Crystal	Symmetry	Functional	Magnetic moment [Bohr magnetons per atom]
Zr3GaO	Cmcm	DFT-r2SCAN	0.0